With optB86b-vdW, we obtain for RhNi in R-3m (remark: another spin order may be lower) a magnetic moment per formula unit of 0.82 μB.
Calculations on Cr2RbSbSe2 in P-6m2, hexagonal with r2SCAN+rVV10 yield a total moment μ_tot of 0.00 μB per formula unit.
Calculations on carborundum in C2/c, monoclinic with DFT-HSE06 yield a net magnetic moment of 0.00 μB per formula unit.
Calculations on Zn4Si8O23B2 in P1, triclinic with DFT-r2SCAN yield a net moment per formula unit of 0.00 μB.
Calculations on Li2CaMgN2 in I-42d with DFT-r2SCAN yield a magnetic moment of 0.00 μB per formula unit.
Calculations on cubic sodium wolframate with r2SCAN+rVV10 yield a total moment μ_tot of 0.00 μB per formula unit.
Calculations on AuTi2B in Cmcm, orthorhombic with DFT-r2SCAN yield a total moment μ_tot of 0.00 μB per formula unit.
With DFT-r2SCAN, we obtain for Pd13Ni3Te2 in P4/mmm, tetragonal a total magnetic moment per formula unit of 1.72 μB.
Calculations on MnFe3N in Pm-3m with DFT-r2SCAN yield a magnetic moment per formula unit of 11.58 μB.
Calculations on IrSnCoTe2S in P21, monoclinic with r2SCAN+rVV10 yield a total spin moment per formula unit of 0.00 μB.
Calculations on Au3Cu4Pt13Ni7Co in P4mm, tetragonal with DFT-r2SCAN (remark: the magnetic order is undecided) yield a magnetic moment of 13.04 μB/formula unit.
With DFT-r2SCAN, we obtain for Au3Mg in Pm-3m, cubic a total spin moment per formula unit of 0.00 μB.